| crystal | symmetry | theory | minimum interatomic distance [angstrom] |
|---|---|---|---|
| beta-Mn2V2O7 | C2/m | DFT (r2SCAN) | 1.715 |